Simulation summary

## yttrium disulfide (space group P21/c)
DFT-r2SCAN results
max. polar LO freq.: 319 cm^-1

## Cu2SnF8 (space group C2/m)
r2SCAN and HSE06 results
max. polar LO freq.: 655 cm^-1